Simulation summary

1. TiGe2O6 (space group C2/c): r2SCAN shear modulus 54.3 GPa, Young's modulus 137 GPa, Poisson ratio 0.26, density 4.15 g/cm³, hydrostatic bulk modulus 95.4 GPa, universal anisotropy index 0.14
2. ErCuS2 (space group Pnma), interstitial H, in the growth that favours it most: r2SCAN with HSE06 band edges formation energy with Fermi level in mid gap 1.72 eV